{"compound": "Ag1 Ni1 Y3", "space_group": "C2/m, No. 12", "method": "DFT (r2SCAN)", "magnetisation [T]": 0.059, "spin polarisation at Fermi level [%]": 13}
{"compound": "Ag5 B1 F8", "space_group": "I-4, No. 82", "method": "DFT (r2SCAN)", "refractive indices for light polarised (across c)": 1.751, "refractive indices for light polarised (along c)": 1.737}